Formula & Symmetry & Theory & Result \\
\hline
Ni2ScLa & Amm2, orthorhombic & GAM & unit cell volume 163.3 Å³; number of formula units Z 2 \\
gold monocyanide & P6mm, hexagonal & rev-vdW-DF2 & cell volume V 50.04 Å³; number of atoms in the cell 3; volume per atom 16.68 Å³ \\
VNbO5 & Ama2, orthorhombic & HSE06 & conventional cell volume 562.2 Å³; number of formula units Z 4 \\
Ta2Ge & I4/mcm, tetragonal & r²SCAN & volume of the conventional unit cell (12 atoms) 200.8 Å³ \\
Mo3W & C2/m, monoclinic & r²SCAN & unit cell volume 252.2 Å³; number of formula units Z 4; volume per atom 15.76 Å³ \\
Cs3RbO2 & R-3m & r²SCAN & unit cell volume (hexagonal axes) 1205 Å³; number of formula units Z 6 \\
CaAgZnSi2 & I-4m2 & HSE06 & cell volume 186.7 Å³; number of formula units Z 2; volume per atom 18.67 Å³ \\
Ta2CN & Cmc21, orthorhombic & r²SCAN & unit cell volume 177.5 Å³; number of atoms in the cell 16 \\
Pt3In2As & Cmcm & r²SCAN & unit cell volume 459.1 Å³; number of atoms in the cell 24 \\
Sn3Zr3N8 & R-3m, rhombohedral & PET-OMat-S (machine-learned potential) & unit cell volume (hexagonal axes, 42 atoms) 578.5 Å³ \\
Pd2SrSiAs & I4mm, tetragonal & HSE06 & volume of the conventional unit cell (10 atoms) 189.2 Å³; volume per atom 18.92 Å³ \\
sodium magnesium trifluoride & Pm-3m, cubic & r²SCAN & volume of the unit cell 58.86 Å³; number of formula units Z 1; volume per atom 11.77 Å³ \\
Cd2Na2Rb2TeSe3 & Pm, monoclinic & r²SCAN & unit cell volume 319.2 Å³; number of formula units Z 1 \\
ordered Hg0.5Zn0.5As2 & F222, orthorhombic & r2SCAN+rVV10 & cell volume V 556.1 Å³; number of atoms in the cell 24; volume per atom 23.17 Å³ \\
Be2EuLi2Ge2 & R-3m, rhombohedral & r2SCAN+rVV10 & unit-cell volume (hexagonal axes) 346.7 Å³; number of atoms in the cell 21; volume per atom 16.51 Å³ \\
LiAlTe2 & I-42d & r²SCAN & cell volume V 482.7 Å³; number of formula units Z 4 \\